AlCuP2Se6 in R3
functional: r2SCAN and r2SCAN+rVV10
largest component of the Pockels tensor: 1.83 pm/V
largest EO figure of merit n³r: 46.3 pm/V
largest n³r divided by the dielectric constant along the field: 4.30 pm/V

Ag2SrSiS4 in I222
functional: r²SCAN
largest component of the Pockels tensor: 2.75 pm/V
largest EO figure of merit n³r: 37.0 pm/V
largest n³r divided by the dielectric constant along the field: 2.61 pm/V